With DFT-r2SCAN, we obtain for LiTiNO (space group Pmmn) a volume per atom of 9.1 A^3/atom.
Calculations on Hf$_{2}$ZrGeO$_{8}$ (space group I$\bar{4}$2m) with DFT-r2SCAN yield a largest component of the Pockels tensor of 1.74 pm/V, a maximum electro-optic figure of merit n³r of 17.0 pm/V and a largest n³r divided by the dielectric constant along the field of 0.72 pm/V.
Calculations on V4Cr (space group R-3m) with DFT (LDA) yield an electronic density of states near the Fermi level (within about 0.4 eV) of 1.336 states/eV per atom.
Calculations on KAgSn$_{2}$Cl$_{6}$ (space group P1) with r2SCAN+rVV10 yield a potassium 3p occupation number per atom of 6.0, a centroid of the occupied K 3p PDOS (E$_{VBM}$ = 0) of -12.74 eV, a silver 4d occupation number per atom of 9.9, a centroid of the occupied Ag 4d PDOS (E$_{VBM}$ = 0) of -1.91 eV, a tin 5s occupation number per atom of 1.9 and a centroid of the occupied Sn 5s PDOS (E$_{VBM}$ = 0) of -4.60 eV.